Computed values

RbLaMgCl6 in P-31c
functional: r²SCAN+rVV10
electric field gradient Vzz at Cl: -3.52 ×10²¹ V/m²
EFG asymmetry parameter η at the Cl site: 0.87
magnitude of the Cl quadrupole coupling constant: 6.96 MHz
position of the highest-frequency peak in the chlorine NQR spectrum: 3.89 MHz

Sr₄NCl₅ in No. 12
functional: r²SCAN+rVV10
electric field gradient Vzz at N: -0.47 ×10²¹ V/m²
EFG asymmetry parameter η at the N site: 0.60
magnitude of the N quadrupole coupling constant: 0.234 MHz
position of the highest-frequency peak in the nitrogen NQR spectrum: 0.211 MHz

LiTl2AgSe4 in I-4
functional: r²SCAN+rVV10
electric field gradient Vzz at Se: -24.6 ×10²¹ V/m²
EFG asymmetry parameter η at the Se site: 0.60

SrVCoAs₂ in No. 119
functional: r2SCAN meta-GGA
electric field gradient Vzz at Sr: -2.85 ×10²¹ V/m²
EFG asymmetry parameter η at the Sr site: 0.00
magnitude of the Sr quadrupole coupling constant: 21.0 MHz
position of the highest-frequency peak in the strontium NQR spectrum: 3.50 MHz
electric field gradient Vzz at V: 1.54 ×10²¹ V/m²
EFG asymmetry parameter η at the V site: 0.00

Zn₃Ga₂Al in No. 194
functional: r2SCAN meta-GGA
electric field gradient Vzz at Ga: -0.04 ×10²¹ V/m²
EFG asymmetry parameter η at the Ga site: 0.00
magnitude of the Ga quadrupole coupling constant: 0.173 MHz
position of the highest-frequency peak in the gallium NQR spectrum: 0.087 MHz
electric field gradient Vzz at Al: 0.73 ×10²¹ V/m²
EFG asymmetry parameter η at the Al site: 0.00

Sr₅Ga₂Sn₅ in No. 12
functional: r2SCAN meta-GGA
electric field gradient Vzz at Ga: 5.28 ×10²¹ V/m²
EFG asymmetry parameter η at the Ga site: 0.17
magnitude of the Ga quadrupole coupling constant: 21.8 MHz
position of the highest-frequency peak in the gallium NQR spectrum: 11.0 MHz

ZnCoGeO₄ in No. 91
functional: r²SCAN+U
electric field gradient Vzz at Zn: 2.39 ×10²¹ V/m²
EFG asymmetry parameter η at the Zn site: 0.91
magnitude of the Zn quadrupole coupling constant: 7.05 MHz
position of the highest-frequency peak in the zinc NQR spectrum: 1.89 MHz
electric field gradient Vzz at Co: -11.5 ×10²¹ V/m²
EFG asymmetry parameter η at the Co site: 0.15

CsGdMnSe3 in Cmcm
functional: r²SCAN+rVV10
electric field gradient Vzz at Cs: 5.31 ×10²¹ V/m²
EFG asymmetry parameter η at the Cs site: 0.33
magnitude of the Cs quadrupole coupling constant: 0.441 MHz
position of the highest-frequency peak in the cesium NQR spectrum: 0.093 MHz
electric field gradient Vzz at Gd: 6.45 ×10²¹ V/m²
EFG asymmetry parameter η at the Gd site: 0.45

Ca3MgAg4 in P4/mmm
functional: r2SCAN meta-GGA
electric field gradient Vzz at Mg: 0.41 ×10²¹ V/m²
EFG asymmetry parameter η at the Mg site: 0.00
magnitude of the Mg quadrupole coupling constant: 1.99 MHz
position of the highest-frequency peak in the magnesium NQR spectrum: 0.598 MHz
electric field gradient Vzz at Ag: 4.23 ×10²¹ V/m²
EFG asymmetry parameter η at the Ag site: 0.71

EuGa2Sb2O7 in R32
functional: r2SCAN meta-GGA
electric field gradient Vzz at Eu: -8.69 ×10²¹ V/m²
EFG asymmetry parameter η at the Eu site: 0.00
magnitude of the Eu quadrupole coupling constant: 190 MHz
position of the highest-frequency peak in the europium NQR spectrum: 56.9 MHz
electric field gradient Vzz at Ga: -0.65 ×10²¹ V/m²
EFG asymmetry parameter η at the Ga site: 0.00

C₉H₃BCl₄F₂N₂ in No. 2
functional: r²SCAN+rVV10
electric field gradient Vzz at B: 0.193 ×10²¹ V/m²
EFG asymmetry parameter η at the B site: 0.34
magnitude of the B quadrupole coupling constant: 0.189 MHz
position of the highest-frequency peak in the boron NQR spectrum: 0.096 MHz

Ca₂AcSnN in No. 123
functional: r²SCAN+rVV10
electric field gradient Vzz at Sn: 4.80 ×10²¹ V/m²
EFG asymmetry parameter η at the Sn site: 0.00
electric field gradient Vzz at N: -2.87 ×10²¹ V/m²
EFG asymmetry parameter η at the N site: 0.00
magnitude of the N quadrupole coupling constant: 1.42 MHz
position of the highest-frequency peak in the nitrogen NQR spectrum: 1.06 MHz

C₂₁H₁₂ClN₃O in No. 2
functional: r²SCAN+rVV10
electric field gradient Vzz at O: 17.7 ×10²¹ V/m²
EFG asymmetry parameter η at the O site: 0.56
magnitude of the O quadrupole coupling constant: 10.9 MHz
position of the highest-frequency peak in the oxygen NQR spectrum: 3.11 MHz
electric field gradient Vzz at Cl: 34.5 ×10²¹ V/m²
EFG asymmetry parameter η at the Cl site: 0.12

Mn₃O₂(BO₃) in No. 10
functional: r²SCAN+U
electric field gradient Vzz at B: 2.63 ×10²¹ V/m²
EFG asymmetry parameter η at the B site: 0.07
magnitude of the B quadrupole coupling constant: 2.58 MHz
position of the highest-frequency peak in the boron NQR spectrum: 1.29 MHz

YPd₃Ag₂ in No. 65
functional: r2SCAN meta-GGA
electric field gradient Vzz at Y: 2.69 ×10²¹ V/m²
EFG asymmetry parameter η at the Y site: 0.43
electric field gradient Vzz at Ag: -5.55 ×10²¹ V/m²
EFG asymmetry parameter η at the Ag site: 0.31

TlYbInTe₃ in No. 63
functional: r²SCAN+rVV10
electric field gradient Vzz at Tl: -4.04 ×10²¹ V/m²
EFG asymmetry parameter η at the Tl site: 0.09
electric field gradient Vzz at In: -7.11 ×10²¹ V/m²
EFG asymmetry parameter η at the In site: 0.73
magnitude of the In quadrupole coupling constant: 133 MHz
position of the highest-frequency peak in the indium NQR spectrum: 21.2 MHz

Y₃Ni₂Cu₉ in No. 71
functional: r2SCAN meta-GGA
electric field gradient Vzz at Ni: 0.73 ×10²¹ V/m²
EFG asymmetry parameter η at the Ni site: 0.47
magnitude of the Ni quadrupole coupling constant: 2.87 MHz
position of the highest-frequency peak in the nickel NQR spectrum: 1.49 MHz

ordered Sr₀.₅Ca₀.₅Ge₂ in No. 71
functional: r2SCAN meta-GGA
electric field gradient Vzz at Sr: 1.69 ×10²¹ V/m²
EFG asymmetry parameter η at the Sr site: 0.83
magnitude of the Sr quadrupole coupling constant: 12.5 MHz
position of the highest-frequency peak in the strontium NQR spectrum: 1.96 MHz
electric field gradient Vzz at Ca: -1.42 ×10²¹ V/m²
EFG asymmetry parameter η at the Ca site: 0.88

SrHf(BO₃)₂ in No. 148
functional: r2SCAN meta-GGA
electric field gradient Vzz at Sr: -1.93 ×10²¹ V/m²
EFG asymmetry parameter η at the Sr site: 0.00
magnitude of the Sr quadrupole coupling constant: 14.2 MHz
position of the highest-frequency peak in the strontium NQR spectrum: 2.37 MHz
electric field gradient Vzz at Hf: -4.34 ×10²¹ V/m²
EFG asymmetry parameter η at the Hf site: 0.00

BaNiCuAl5 in Imm2
functional: r2SCAN meta-GGA
electric field gradient Vzz at Ba: 9.04 ×10²¹ V/m²
EFG asymmetry parameter η at the Ba site: 0.49
magnitude of the Ba quadrupole coupling constant: 51.6 MHz
position of the highest-frequency peak in the barium NQR spectrum: 26.8 MHz
electric field gradient Vzz at Ni: -1.40 ×10²¹ V/m²
EFG asymmetry parameter η at the Ni site: 0.54

Sr₂Pt₆GeSi in No. 12
functional: r2SCAN meta-GGA
electric field gradient Vzz at Sr: 2.07 ×10²¹ V/m²
EFG asymmetry parameter η at the Sr site: 0.48
magnitude of the Sr quadrupole coupling constant: 15.3 MHz
position of the highest-frequency peak in the strontium NQR spectrum: 2.49 MHz
electric field gradient Vzz at Ge: -9.66 ×10²¹ V/m²
EFG asymmetry parameter η at the Ge site: 0.23

Mg5AgAu2 in Pbam
functional: r2SCAN meta-GGA
electric field gradient Vzz at Ag: -2.56 ×10²¹ V/m²

NaAgRuF₆ in No. 163
functional: r2SCAN meta-GGA
electric field gradient Vzz at Ru: 24.6 ×10²¹ V/m²
EFG asymmetry parameter η at the Ru site: 0.11
magnitude of the Ru quadrupole coupling constant: 273 MHz
position of the highest-frequency peak in the ruthenium NQR spectrum: 81.8 MHz
electric field gradient Vzz at F: 13.9 ×10²¹ V/m²
EFG asymmetry parameter η at the F site: 0.25

La₂Zn₄Al₃Ge in No. 115
functional: r2SCAN meta-GGA
electric field gradient Vzz at La: 4.67 ×10²¹ V/m²
EFG asymmetry parameter η at the La site: 0.82
magnitude of the La quadrupole coupling constant: 23.3 MHz
position of the highest-frequency peak in the lanthanum NQR spectrum: 4.63 MHz
electric field gradient Vzz at Ge: -8.72 ×10²¹ V/m²
EFG asymmetry parameter η at the Ge site: 0.00